Cu4CdZnSn2S8 [P-42m], interstitial H, in the growth that favours it most; r2SCAN with HSE06 band edges (remark: further charges may be stable); formation energy with Fermi level at valence band top (charge +1): 0.84 eV; formation energy with Fermi level at valence band top (charge -1): 2.97 eV
Ti10CuSb5 [C2]; GGA-PBEsol; density of states within about 0.4 eV of the Fermi level: 0.951 states/eV per atom